DFT results

HgPb3Se3Te (R3m) | MACE-MPA-0 (machine-learned potential) | unit cell volume (hexagonal axes): 831.5 Å³ | number of atoms in the cell: 24
Ti₄Ta₂Sn₃C₄ (P-6m2) | r2SCAN meta-GGA | unit-cell volume: 188.0 Å³ | number of atoms in the cell: 13
Pd₆Cu₂Zn (Fmmm) | PET-OMat-S (machine-learned potential) | conventional cell volume (Z = 4): 517.0 Å³
Al3In3N4P2 (Amm2) | PBE+D3(BJ) | unit-cell volume (24 atoms): 387.1 Å³ | volume per atom: 16.13 Å³
PtSe2 (P63mc) | r²SCAN+rVV10 | volume of the conventional unit cell (Z = 2): 131.8 Å³
Sc2InGa2N5 (C2/m) | r2SCAN meta-GGA | unit-cell volume: 219.7 Å³ | number of formula units Z: 2
In₄NP₂As (Pm) | PET-MAD-S 1.6 (machine-learned potential) | unit cell volume (8 atoms): 186.9 Å³
bcc Fe (Im-3m) | EAM (force field) | cell volume: 23.54 Å³ | number of atoms in the cell: 2
Mg₅Au (R32) | DFT (PBE) | unit cell volume (hexagonal axes, 18 atoms): 366.8 Å³ | volume per atom: 20.38 Å³
kagome Fe3Sn2 (R-3m) | PBE+D3 | unit cell volume (hexagonal axes, 30 atoms): 469.2 Å³
RhPdAl₂ (R-3m) | r2SCAN meta-GGA | unit cell volume (hexagonal axes): 329.8 Å³ | number of formula units Z: 6 | volume per atom: 13.74 Å³
CdS (P6₃mc) | DFT-LDA | unit cell volume: 195.4 Å³ | number of formula units Z: 4
Ag₅H₃F₂ (C2/m) | r2SCAN meta-GGA | cell volume (Z = 2): 240.3 Å³
Ba₄SSe₃ (P4/mmm) | r2SCAN meta-GGA | conventional cell volume (8 atoms): 286.5 Å³
CaMnTeO₆ (P312) | r2SCAN meta-GGA | unit-cell volume (Z = 1): 111.5 Å³
Rb₂TeSe₂ (Cmc2₁) | SG4 | cell volume V (Z = 4): 668.9 Å³ | volume per atom: 33.45 Å³